r2SCAN+rVV10 gives GaHf2N5Sr2 (P3m1, no. 156) a me* of 0.50 m_e.